SnPb₂Se₂Te (C2/m), tin-site gallium (GaSn), 1 in 5 by LDA => calculated HOMO-LUMO gap 0.000 eV